First-principles data

At the r2SCAN+SOC level, hexagonal Cu2 Nb1 [P6/mmm, no. 191] shows a unit cell volume (3 atoms) of 40.61 Å³.

According to r2SCAN meta-GGA, orthorhombic Ca1 Hf2 O6 Sn1 [Amm2, no. 38] has a volume of the conventional unit cell of 281.0 Å³ and a number of atoms in the cell of 20.

At the HISS level, monoclinic Cd2 Hg1 S1 Se1 Te1 [C2, no. 5] shows a unit cell volume (24 atoms) of 702.0 Å³.

According to PET-OMat-S+D3(BJ) (machine-learned potential), orthorhombic N2 Si1 Sn1 [Ima2, no. 46] has a unit cell volume of 201.6 Å³ and a number of atoms in the cell of 16.